europium dysprosium copper sulfide EuDyCuS₃ (No. 62), Mössbauer signal from 151Eu nuclei
functional: r²SCAN
Eu isomer shift relative to EuF₃: -12.6 mm/s
europium nuclear quadrupole coupling e²Qq: -4.36 mm/s
EFG tensor eigenvalue V_zz for Eu: -3.47 ×10²¹ V/m²
quadrupole asymmetry parameter for europium: 0.72

EuLi₂O₄Si (No. 121), Mössbauer signal from 151Eu nuclei
functional: r²SCAN
Eu isomer shift relative to EuF₃: -12.9 mm/s
europium nuclear quadrupole coupling e²Qq: -0.54 mm/s
EFG tensor eigenvalue V_zz for Eu: -0.43 ×10²¹ V/m²
quadrupole asymmetry parameter for europium: 0.00

EuGeKSe₄ (No. 11), Mössbauer signal from 151Eu nuclei
functional: r²SCAN+rVV10
Eu isomer shift relative to EuF₃: -8.1 mm/s
europium nuclear quadrupole coupling e²Qq: 10.53 mm/s
EFG tensor eigenvalue V_zz for Eu: 8.38 ×10²¹ V/m²
quadrupole asymmetry parameter for europium: 0.44

EuPtH6 (R-3m), 151Eu Mössbauer spectrum
functional: r²SCAN
Eu isomer shift relative to EuF₃: -13.6 mm/s
europium nuclear quadrupole coupling e²Qq: 5.17 mm/s
EFG tensor eigenvalue V_zz for Eu: 4.11 ×10²¹ V/m²
quadrupole asymmetry parameter for europium: 0.00

EuMnOTe₂ (No. 12), Mössbauer signal from 151Eu nuclei
functional: r²SCAN
Eu isomer shift relative to EuF₃: -7.5 mm/s

EuKO₆RaW (No. 216), Mössbauer signal from 151Eu nuclei
functional: r²SCAN
Eu isomer shift relative to EuF₃: 2.3 mm/s

CaEuCu2Sb2 (P-3m1), 151Eu Mössbauer spectrum
functional: r²SCAN
Eu isomer shift relative to EuF₃: -11.0 mm/s
europium nuclear quadrupole coupling e²Qq: -1.14 mm/s
EFG tensor eigenvalue V_zz for Eu: -0.91 ×10²¹ V/m²
quadrupole asymmetry parameter for europium: 0.00